Calculated properties

Zn2MnSnO6 [R3, rhombohedral]; r²SCAN+U+rVV10; mass per unit volume: 6.47 g cm⁻³; ΔE vs. competing phases: 75 meV per atom
Sc3N2S [P-3m1]; r²SCAN; cell volume per atom: 13.3 Å³/atom